crystal & space group & functional & result \\
\hline
orthorhombic RuPt3 & No. 65 & optB86b-vdW & unit cell volume 119.4 Å³; number of formula units Z 2; volume per atom 14.93 Å³ \\
rhombohedral MgCu4P2 & No. 166 & DFT (PBEsol) & unit cell volume (hexagonal axes, Z = 3) 281.8 Å³ \\
tetragonal ordered Mg0.5Hg0.5S & No. 115 & DFT (PBE) & unit cell volume (4 atoms) 99.44 Å³ \\
tetragonal NbRh2Ir & No. 123 & DFT (r2SCAN) & unit cell volume 58.28 Å³; number of formula units Z 1; volume per atom 14.57 Å³ \\
hexagonal Hf5ZnBi3 & No. 193 & DFT (r2SCAN) & unit cell volume 386.6 Å³; number of formula units Z 2 \\
trigonal LaScCu2O4 & No. 164 & DFT (r2SCAN) & unit cell volume 124.4 Å³; number of formula units Z 1 \\
tetragonal Hg6STe5 & No. 115 & DFT (PBEsol) & unit cell volume 397.1 Å³; number of atoms in the cell 12 \\
monoclinic Pt3In5 & No. 12 & DFT (r2SCAN) & unit cell volume (32 atoms) 665.0 Å³ \\
As4Se4I3Br & Cm & rVV10 & unit cell volume 725.0 Å³; number of formula units Z 2; volume per atom 30.21 Å³ \\
monoclinic TiNb4 & No. 12 & PET-OMat-S (machine-learned potential) & unit cell volume 180.7 Å³; number of atoms in the cell 10 \\
orthorhombic K2Si2O5 (potassium disilicate) & No. 60 & hybrid DFT (HSE06) & unit cell volume 597.6 Å³; number of atoms in the cell 36 \\
orthorhombic Mn2O3(OH) & No. 31 & r2SCAN+rVV10 & unit cell volume (Z = 4) 254.2 Å³; volume per atom 9.080 Å³ \\